Calculated properties

[r2SCAN meta-GGA] orthorhombic Mg₃Rh₃Zn in Cmmm: states at the Fermi level = 0.38 per eV per atom
[DFT (PBEsol)] tetragonal Ti₂FeCu₉ in P4/mmm, cell parameters taken from Ti₂FeNi₉ (remark: doubtful): magnetic moment = 0.19 μB/atom
[r2SCAN meta-GGA] SrIr2In2 in P21/m, 193Ir Mössbauer spectrum: mean isomer shift against Ir metal = 0.68 mm/s
[r²SCAN+rVV10] monoclinic Ag₃BiCl₇ in Cm: formation energy = -0.81 eV/atom
[r²SCAN+rVV10] triclinic CsCuIBr₆ in P1: largest spin moment within a sphere = 0.49 μB
[HSE06 + spin-orbit coupling] orthorhombic Li₃PS₄ (lithium orthothiophosphate) in Pmn2₁, CB electrons: Seebeck coefficient at 900 K (doping 1e+18 per cm³) = -726 μV/K, Seebeck coefficient at 900 K (doping 1e+19 per cm³) = -527 μV/K, Seebeck coefficient at 900 K (doping 1e+20 per cm³) = -330 μV/K, Seebeck coefficient at 900 K (doping 1e+21 per cm³) = -138 μV/K
[r²SCAN+U] Rb3CrV2O8 in P-3m1: nearest neighbours (V–O) = 1.66 Å, nearest neighbours (Cr–O) = 2.00 Å, nearest neighbours (Rb–O) = 2.74 Å
[r2SCAN meta-GGA] La2Pd4Ge3Bi in P-4m2: field gradient Vzz (La) = 5.02 ×10²¹ V/m², field gradient's asymmetry (La) = 0.33, quadrupole coupling size (La) = 25.0 MHz, highest NQR line (La) = 5.30 MHz, field gradient Vzz (Bi) = -43.6 ×10²¹ V/m², field gradient's asymmetry (Bi) = 0.00
[HSE06 hybrid DFT] Ca3NiIn3Ge2 in P-62m, (10-10) surface, 12.6 Å film: density of states within about 0.2 eV of the Fermi level = 0.415 states/eV per atom
[r²SCAN+rVV10] monoclinic BaSr₃P₂Br₂ in Cm: field gradient Vzz (Ba) = 3.38 ×10²¹ V/m², field gradient's asymmetry (Ba) = 0.66, quadrupole coupling size (Ba) = 19.3 MHz, highest NQR line (Ba) = 10.3 MHz
[r2SCAN meta-GGA] tetragonal InIrO₄ in I4₁md: elastic constant (C11) = 393 GPa, elastic constant (C12) = 38.1 GPa, elastic constant (C13) = 154 GPa, elastic constant (C33) = 399 GPa, elastic constant (C44) = 85.3 GPa
[r2SCAN meta-GGA] Sc5As3 in Pnma: electrons outside the atoms per formula unit = 0.28